DFT results

* VSeS (space group P6₃mc): r²SCAN+rVV10 unit-cell volume (6 atoms) 114.7 Å³
* VGaAg₂Te₄ (space group I4̄): BLYP cell volume (16 atoms) 536.4 Å³
* AgGa2PSe2 (space group I-4m2): PET-OMAD-S (machine-learned potential) conventional cell volume (12 atoms) 274.0 Å³, volume per atom 22.84 Å³
* WMoO6 (space group Cmm2): PBEsol cell volume 446.8 Å³, number of formula units Z 4